DFT results

compound  symmetry  case  theory  remark  result
YCoSi3  I4mm  -  r2SCAN  metallic, and in good metals electrons carry most of the heat  bulk over shear modulus 1.69; longitudinal sound speed 6.87 km/s; transverse sound speed 3.95 km/s; mean sound speed 4.39 km/s; Debye temperature 524 K; minimum lattice thermal conductivity 1.3 W/(m K)
Ca2SnBiN  P4/mmm, No. 123  -  r2SCAN  -  field gradient Vzz (Bi) -52.6 ×10²¹ V/m²; field gradient's asymmetry (Bi) 0.00; quadrupole coupling size (Bi) 537 MHz; highest NQR line (Bi) 89.5 MHz; field gradient Vzz (N) 6.78 ×10²¹ V/m²; field gradient's asymmetry (N) 0.00
Cu2ZnSiTeSe3  Cm, No. 8  n-type conduction  r2SCAN+SOC  The undoped crystal's own electrons and holes change the coefficient by 10 μV/K or more up to 10¹⁸ per cm³ at 900 K, and the second set's often at heavier doping and lower temperature too. Those values hang on the gap, and on giving electrons and holes the same relaxation time. r2SCAN usually makes a gap too narrow. HSE06 gives these bands a gap of 1.27 eV  highest power factor over relaxation time (300 K) 3.6 ×10¹⁰ W/(m K² s); highest power factor over relaxation time (600 K) 14 ×10¹⁰ W/(m K² s); highest power factor over relaxation time (900 K) 28 ×10¹⁰ W/(m K² s)
K3Bi2PuTe6  C2/m  -  r2SCAN+rVV10  -  electron effective mass 30.00 m_e
ordered Hg0.5Zn0.5Te  Pna21, No. 33  -  r2SCAN+rVV10  -  mean Bader charge (Hg) 0.18 e; mean Bader charge (Zn) 0.59 e; mean Bader charge (Te) -0.39 e
ordered MnI1.5Br0.5  P3m1, No. 156  -  r2SCAN+U+rVV10  -  site moments (Br) -0.05 μB
Na2CaCeSe4  P2/m, No. 10  -  r2SCAN+rVV10  -  volume 25.9 Å³/atom
Hf4AlC2Sb  P-6m2  121Sb Mössbauer spectrum  r2SCAN  -  isomer shift against InSb (Sb) 0.27 mm/s; quadrupole coupling (Sb) 8.58 mm/s; field gradient Vzz (Sb) -19.6 ×10²¹ V/m²; field gradient's asymmetry (Sb) 0.00